Task: estimate the BEEF-vdW result for FeVO3 in No. 161.
Answer: D(E) averaged from about 0.4 eV below to about 0.4 eV above E_F 0.980 states/eV per atom, DOS spin polarization near E_F 0.45 %, maximum site-projected spin moment 3.611 μB and mixing enthalpy with respect to R-3c Fe2O3 and R-3c V2O3 -46.89 meV atom⁻¹

Q: What does r2SCAN with HSE06 band edges give for Mg replacing Ga (MgGa) in Ga4CdAs4Se in No. 160 (3a site at (0, 0, 0.2))?
A: The charge-state transition level (0/−1) referenced to the VBM is 0.04 eV and the charge-state transition level (0/−1) under the CBM is 1.07 eV.

Task: estimate the B3LYP result for delafossite LaCuO2 in R-3m.
Answer: a-axis lattice constant 3.877 Å and c-axis lattice parameter 17.194 Å
In experiments on it, a = 3.833, c = 17.092 Å (delafossite).

Task: estimate the r2SCAN + SOC result for negative charge carriers (e⁻) in cubic sodium antimonide (remark: The undoped crystal's own electrons and holes change the coefficient by 10 μV/K or more up to 10¹⁸ per cm³ at 900 K, and the second set's often at heavier doping and lower temperature too. Those values hang on the gap, and on giving electrons and holes the same relaxation time. r2SCAN usually makes a gap too narrow. HSE06 gives these bands a gap of 0.96 eV).
Answer: peak thermoelectric power factor per relaxation time at 300 K 8.2 ×10¹⁰ W/(m K² s), peak thermoelectric power factor per relaxation time at 600 K 22 ×10¹⁰ W/(m K² s) and peak thermoelectric power factor per relaxation time at 900 K 41 ×10¹⁰ W/(m K² s)

Task: estimate the r2SCAN + SOC result for Cs3RbK2Cl6 in C2/m.
Answer: r2SCAN+SOC band gap 5.59 eV

Q: What does r²SCAN give for InY4N2S in No. 187?
A: The maximum ρλ over the transport axes is 121 ×10⁻¹⁶ Ω m².

Q: What does r2SCAN+rVV10 with HSE06 band edges give for single-layer SnS2 contacted by Sb(0001) (remark: this method failed a lab check: a barrier's change between two contacts, against spectra)?
A: The electron barrier height is 0.212 eV and the hole barrier height is 2.251 eV.

Q: What does r²SCAN give for CsCa2InCl6 in R3?
A: The formation enthalpy is -2.32 eV per atom.